Computed values

Crystal, Space group, Method, Curie point Tc [K], Magnetic transition temperature from mean-field theory (MFT) [K], ΘCW [K], Energy width of the spin-wave spectrum [meV]
Cs3AgMn2Cl9, P-3m1, r2SCAN, 324, 413, 413, 71